r2SCAN gives rutile-type ZrO$_{2}$ (space group P4$_{2}$/mnm) an elastic constant C44 of 99.76 GPa, a highest zone-centre vibration of the computed cell of 778.9 cm⁻¹ and a Poisson's ratio (Hill average) of 0.299. Experiment gives ZrO2 (phase not stated) a Poisson's ratio of 0.3 (engineering ceramic).

r2SCAN+rVV10 gives Rb$_{4}$P$_{2}$S$_{6}$ (space group P2$_{1}$/c) an energy above hull of 0.0 meV/atom, a cohesive energy of 3.53 eV/atom and a density of 2.78 g/cm³.

r2SCAN gives filled skutterudite CeRu₄P₁₂ (at T = 600 K) a cubic forces at classical thermal displacements percent of harmonic of 18, a four phonon percent of heat carrying phonons scattering of 8 and a tunnelling percent of conductivity of 4.

HSE06 predicts that Tl$_{4}$Ru$_{2}$OCl$_{10}$ (space group I4/mmm) has a sizes of the largest moments within atomic spheres (Ru) of 0.92 μB.

r2SCAN+rVV10 gives Fr$_{2}$CaBr$_{4}$ (space group I4/mmm) a hole mass (in the ab plane) of 9.7 m_e and a hole mass (along c) of 4.8 m_e.

SevenNet-l3i5 (machine-learned potential) predicts that TiCrFe$_{2}$Ir$_{2}$Al$_{2}$ (space group P$\bar{4}$m2) (remark: not the ground state) has an energy of formation of -0.54 eV per atom.

r2SCAN gives CaLa$_{2}$InC (space group P4/mmm) an interband ε2 (3 eV) of 9.1 and an interband ε2 (5 eV) of 7.4.

r2SCAN with HSE06 band edges predicts that interstitial Bi in rhombohedral BiAlO3 (space group R3c) (in the growth that favours it most) (remark: further charges may be stable) has a formation energy with Fermi level at valence band top (charge +2) of 4.06 eV, a formation energy with Fermi level at valence band top (charge +1) of 7.09 eV, a formation energy with Fermi level at valence band top (charge 0) of 10.80 eV and a formation energy with Fermi level at valence band top (charge -1) of 14.11 eV.